Crystal & Space group & Theory & ER of the wire-grid polarizer (WGP) at 193 nm [dB] & Wire grid polarizer transmission (193 nm) [%] \\
\hline
gadolinium zirconium oxide Gd$_{2}$ZrO$_{5}$ & Cmcm & Meep, on r2SCAN with the gap of HSE06 & 8.7 & 44 \\